Computed values

YMgSc4Se8 (R3m) / r²SCAN+rVV10 / CIE L*: 55 / color coordinate a*: 1 / b* coordinate in CIELAB colour space: -11 / metric chroma C*_ab: 11